Within r2SCAN+D3, pyrite-type NiS2 in Pa-3 (remark: in its own antiferromagnetic order) is found to have a total magnetic moment per formula unit of 0.00 μB.

Within HSE06, Li2KP in Pmmn is found to have a total spin moment of 0.00 μB/formula unit.

palladium sulfide in P42/mmc was studied in r2SCAN+rVV10, where its magnetic moment equals 0.00 μB per formula unit.

GaY2LaO6 in Pmmm was studied in r²SCAN, where its total spin moment per formula unit equals 0.00 μB.